1. AgThNTe in P4/nmm, tetragonal, gap: HSE06, wavelength: 795, thickness: 500: r²SCAN with independent particles and HSE06's gap, at 795 nm sub-direct-gap refractive index n(795 nm) 3.20, birefringence Δn at 795 nm for a photon energy below the direct gap 0.095